When Ta2Nb2ZrWN6 [P-6] is calculated with PET-OMat-S (machine-learned potential), the unit cell volume (Z = 1) is 141.2 Å³.
We ran r2SCAN+rVV10 on Hf₃Zn₂Ga₁₀Al [C2] and found that its unit cell volume (Z = 2) is 531.5 Å³.
We ran SevenNet-l3i5+D3(BJ) (machine-learned potential) on CdHgTe₂ [P4̄m2] and found that its unit cell volume is 139.9 Å³ and its number of formula units Z is 1.
We ran SevenNet-0 (machine-learned potential) on La₄IrRh₃Au₂ [Cm] and found that its unit cell volume is 479.4 Å³ and its number of formula units Z is 2.